{"compound": "Cd3Mn2SeTe4", "space_group": "I-4m2, No. 119", "method": "PET-OMat-S+D3(BJ) (machine-learned potential)", "remark": "not the ground state", "elastic stiffness c44 [GPa]": 17.23, "Poisson's ratio (Hill)": 0.372, "longitudinal acoustic velocity (polycrystalline average) [km/s]": 3.268, "shear sound speed (polycrystalline) [km/s]": 1.473, "θD^el [K]": 156.5}
{"compound": "Ir3Zn8", "space_group": "C2/m, No. 12", "method": "r²SCAN", "imaginary part of the dielectric constant due to interband transitions at 3 eV": 10, "imaginary part of the dielectric constant due to interband transitions at 5 eV": 14}